Simulation summary

MgGa2SnN4 (I-42m) / BSE on r²SCAN / N K-edge XLD 0.50 Mb / E_CBM − E_peak for the first N K-edge XANES peak (BSE) -2.7 eV
Dy2O3 (R-3c) / DFT-r2SCAN (remark: 4f levels left out) / rate of change of the band gap with pressure 1.2 meV/GPa / calculated band gap volume deformation potential -0.17 eV / calculated logarithmic volume derivative of the minimum direct bandgap -1.20 eV / bulk modulus B 148 GPa; vs experiment: Dy2O3 (Ia-3): bulk modulus = 150 GPa (293 K)